## tetragonal yttrium silver antimonide YAgSb₂ (space group No. 129)
r²SCAN results
temperature coefficient of resistivity at 300 K: 0.35 % per K
resistivity ρ at T = 77 K: 4.5 μΩ cm
8 nm wire resistivity at 300 K along the best of three axes: 43 μΩ cm
electronic mean free path λ at T = 300 K weighted by contribution to the current: 10 nm
transport relaxation time τ_tr (Drude model, 300 K): 9.5 fs
κ_e (Wiedemann–Franz, 300 K): 30 W/(m K)

## TiNb5C4 (space group C2/m)
r²SCAN results
temperature coefficient of resistivity at 300 K: 0.43 % per K
resistivity ρ at T = 77 K: 4.4 μΩ cm
8 nm wire resistivity at 300 K along the best of three axes: 43 μΩ cm
electronic mean free path λ at T = 300 K weighted by contribution to the current: 5.8 nm
transport relaxation time τ_tr (Drude model, 300 K): 13 fs
κ_e (Wiedemann–Franz, 300 K): 18 W/(m K)